{"formula": "manganese zirconium sulfide MnZr4S8", "sg": "R-3m", "xc": "r2SCAN", "DOS at E_F [per eV per atom]": 0.32}
{"formula": "copper indium sulfide Cu2InS3", "sg": "Cc", "xc": "r2SCAN", "DOS at E_F [per eV per atom]": 0.49}
{"formula": "lanthanum palladium silicide La2Pd5Si", "sg": "I4mm", "xc": "r2SCAN", "DOS at E_F [per eV per atom]": 0.11}
{"formula": "silver gold antimonide Ag2Au5Sb", "sg": "Cmmm", "xc": "r2SCAN", "DOS at E_F [per eV per atom]": 0.29}
{"formula": "Ti3Co2Zn", "sg": "P4/mmm", "xc": "r2SCAN", "DOS at E_F [per eV per atom]": 0.49}
{"formula": "Ca8MgGa2", "sg": "Immm", "xc": "r2SCAN", "DOS at E_F [per eV per atom]": 0.49}
{"formula": "Pd2CuIn intermetallic", "sg": "I4/mmm", "xc": "r2SCAN", "DOS at E_F [per eV per atom]": 0.24}
{"formula": "YScCTe", "sg": "P63mc", "xc": "r2SCAN", "DOS at E_F [per eV per atom]": 0.14}